Calculated properties

211 MAX phase V$_2$AlC by DFT (r2SCAN) → unit cell volume (8 atoms) 94.56 Å³
LiBi3S5 [C2/m] by DFT (r2SCAN) → unit cell volume (Z = 4) 879.5 Å³
NaKZnS$_2$ [P3m1, no. 156] by DFT (r2SCAN) → unit cell volume 121.3 Å³, number of atoms in the cell 5, volume per atom 24.26 Å³
Cu$_2$ZnGeTe$_2$S$_2$ [Pmn2$_1$, no. 31] by HSEsol → unit cell volume (Z = 2) 354.4 Å³
Mg$_3$Zn$_3$Se$_5$Te [P3m1, no. 156] by DFT-PBEsol → unit cell volume 302.5 Å³, number of atoms in the cell 12, volume per atom 25.20 Å³
AgInS$_2$ [P3m1, no. 156] by PET-OMat-S (machine-learned potential) → unit cell volume 102.1 Å³, number of atoms in the cell 4, volume per atom 25.53 Å³
CaLaCu$_2$Si$_4$ [Amm2, no. 38] by DFT-PBEsol → unit cell volume (Z = 2) 283.1 Å³
MnFePd$_2$ [I4/mmm, no. 139] by DFT (r2SCAN) (remark: not the ground state) → unit cell volume 116.0 Å³, number of atoms in the cell 8